Task: estimate the r2SCAN+U result for NaIn₂WF₈ (C2/m, no. 12).
Answer: magnitude of the In quadrupole coupling constant 304 MHz, max. NQR freq. (In) 50.7 MHz, EFG V_zz (W) -10.0 ×10²¹ V/m² and η of the EFG at W 0.84

Task: estimate the r2SCAN result for orthorhombic Y₂Mo₃O₁₂ (Pbcn, no. 60).
Answer: average electron effective mass 1.90 m_0

Task: estimate the r2SCAN result for Ca₂Rh₂Ga₃Sn (Cm, no. 8).
Answer: real dielectric function ε_1(633 nm) -4.1 and absorptive part ε_2 of the complex permittivity for 633 nm light 11

Task: estimate the MGGAC result for Mg2CdSn3O6 (Cm).
Answer: hole effective mass (harmonic mean over directions) 0.876 m_0